DFT results

RbGd2Cl7 (Cmmm) was studied in r²SCAN, where its cell volume V equals 625.4 Å³ and its number of formula units Z equals 2.
Within r²SCAN, monoclinic CoNiSi₂ (#4) is found to have a conventional cell volume of 86.07 Å³ and a number of atoms in the cell of 8.
LuGa2AlO6 (R3) was studied in GGA-PBE, where its volume of the unit cell (hexagonal axes, 30 atoms) equals 314.0 Å³.
monoclinic ZrPd₂NiSi₄ (#6) was studied in MACE-MPA-0 (machine-learned potential), where its unit-cell volume (8 atoms) equals 118.4 Å³.
Within r2SCAN+rVV10, CuAl2-type Zr₂Rh is found to have a volume of the conventional unit cell (12 atoms) of 236.4 Å³ and a volume per atom of 19.70 Å³.
cubic MgTiFe₄ (#216) was studied in GGA-PBEsol (remark: doubtful), where its cell volume V equals 297.1 Å³, its number of formula units Z equals 4 and its volume per atom equals 12.38 Å³.
Within r2SCAN+rVV10, orthorhombic lanthanum yttrium sulfide (#62) is found to have a volume of the unit cell of 501.2 Å³ and a number of formula units Z of 4.
Within GGA-PBEsol, alpha-silicon nitride (#159) is found to have a conventional cell volume of 294.9 Å³ and a number of atoms in the cell of 28.
Within GGA-PBEsol, trigonal Ga₆SbAs₅ (#156) is found to have a unit-cell volume of 287.4 Å³ and a number of atoms in the cell of 12.
hexagonal LaPdTe (#194) was studied in GGA-PBE, where its unit cell volume (Z = 2) equals 154.1 Å³ and its volume per atom equals 25.69 Å³.
Within PET-OMat-S (machine-learned potential), tetragonal BaMgCu (#129) is found to have a cell volume of 184.7 Å³ and a number of atoms in the cell of 6.
tetragonal Ga₂Al₂NAs₃ (#115) was studied in GFN1-xTB (tight binding), where its volume of the unit cell equals 158.0 Å³, its number of formula units Z equals 1 and its volume per atom equals 19.75 Å³.
TaFe4Ag (F-43m) was studied in r²SCAN, where its unit cell volume equals 322.6 Å³, its number of formula units Z equals 4 and its volume per atom equals 13.44 Å³.
Within SevenNet-0 (machine-learned potential), monoclinic SiC₃O₈ (#5) is found to have a conventional cell volume (24 atoms) of 250.2 Å³ and a volume per atom of 10.42 Å³.
Within PET-OMat-S (machine-learned potential), orthorhombic CdIn₂SnAs₂P₂ (#42) is found to have a cell volume (Z = 4) of 893.9 Å³.
HfGe2 (Cmcm) was studied in GGA-PBEsol, where its conventional cell volume (12 atoms) equals 208.8 Å³.